Crystal & Symmetry & Method & Result \\
\hline
RbAuSeSO8 & P1 & DFT-r2SCAN & unit-cell volume 186.1 Å³; number of formula units Z 1; volume per atom 15.51 Å³ \\
Nb7Ge & Pmna & DFT-r2SCAN & unit-cell volume (16 atoms) 283.0 Å³; volume per atom 17.69 Å³ \\
T′-Nd2CuO4 & I4/mmm & MS2 & unit-cell volume (14 atoms) 188.6 Å³; volume per atom 13.47 Å³ \\
Mo10O27 & P2/m & r²SCAN+U & unit-cell volume 1213 Å³; number of formula units Z 2 \\
W3Mo2Ru5 & P4/mmm & DFT-PBEsol & unit-cell volume 144.6 Å³; number of formula units Z 1; volume per atom 14.46 Å³ \\
CuAu-ordered GaAlAs2 & - & PET-OMAD-S (machine-learned potential) & unit-cell volume 91.35 Å³; number of atoms in the cell 4 \\
U3Ir3Sb4 & I-43d & DFT-r2SCAN & unit-cell volume (Z = 4) 908.0 Å³ \\
alpha-TiO & - & DFT-PBEsol & unit-cell volume 208.7 Å³; number of atoms in the cell 20 \\
EuRe2 & P63/mmc & DFT-r2SCAN & unit-cell volume (Z = 4) 227.3 Å³ \\
TiPt4In & Cmcm & DFT-r2SCAN & unit-cell volume 404.4 Å³; number of formula units Z 4 \\
LaCoC & P42/mmc & DFT-PBE & unit-cell volume (Z = 2) 104.2 Å³ \\
LiRuO3 & C2/m & N12 & unit-cell volume 202.0 Å³; number of atoms in the cell 20; volume per atom 10.10 Å³ \\